Calculated properties

Task: estimate the DFT-r2SCAN result for SrCuMgGaS₄ (P3₁).
Answer: cell volume V 528.7 Å³ and number of atoms in the cell 24

Q: What does rigid-ion Morse (force field) give for SnGe2SiO8 (C2)?
A: The unit-cell volume (24 atoms) is 483.1 Å³.

Task: estimate the PET-OMat-S (machine-learned potential) result for La4Ag3Cu (P4/mmm).
Answer: volume of the unit cell (8 atoms) 217.6 Å³

Task: estimate the r²SCAN+rVV10 result for Si2O3(OH)2·2H2O (P1).
Answer: cell volume (Z = 1) 162.4 Å³

Task: estimate the DFT-r2SCAN result for Ge2TaO6 (C2/c).
Answer: conventional cell volume (72 atoms) 779.8 Å³

Task: estimate the DFT-PBEsol result for Hg4ZnS4Se (R3m).
Answer: cell volume (hexagonal axes) 741.8 Å³, number of formula units Z 3 and volume per atom 24.73 Å³

Task: estimate the DFT-PBEsol result for K2NiF4-type distrontium stannate (I4/mmm).
Answer: volume of the unit cell (Z = 2) 207.3 Å³

Q: What does DFT-PBEsol give for HfZr2GeO8 (C222)?
A: The cell volume is 316.1 Å³, the number of atoms in the cell is 24 and the volume per atom is 13.17 Å³.